First-principles data

formula	symmetry	method	cell volume per atom [Å^3/atom]
tetragonal TaCo$_{5}$Ga$_{4}$	P4/mmm	r2SCAN	12.3